Computed values

| crystal | space group | method | C$_{abs}$/V of a small sphere in water (400–700 nm) [μm²/μm³] | C$_{abs}$/V of a small sphere in water (700–1350 nm) [μm²/μm³] |
|---|---|---|---|---|
| Ga$_2$IrMg$_8$ | C2/m | r2SCAN | 12 | 4.4 |
| Ca5Ag2N2 | C2/m | r²SCAN+rVV10 | 33 | 9.7 |
| GeIr$_2$Ti | I4/mmm | r2SCAN | 7.0 | 2.9 |
| AlMg$_4$Pt$_2$Si | P-6m2 | r2SCAN | 16 | 5.5 |
| Al$_6$Ga$_{12}$Sn | R-3m | r2SCAN | 4.6 | 1.2 |
| TaW4Ir5 | P4/mmm | r2SCAN | 8.6 | 5.4 |
| YPt7P2 | I4/mmm | r2SCAN | 12 | 4.5 |
| Au$_3$Ba$_4$Sn | Pmm2 | r2SCAN | 29 | 9.7 |
| As$_6$ScSr$_3$Zr$_2$ | C2/m | r²SCAN+rVV10 | 18 | 6.5 |
| AgPdPt$_2$ | P4/mmm | r2SCAN | 15 | 2.8 |
| AlAu$_2$Ga$_2$ | P6$_3$/mmc | r2SCAN | 11 | 4.5 |
| LaPtZn | Pnma | r2SCAN | 20 | 5.6 |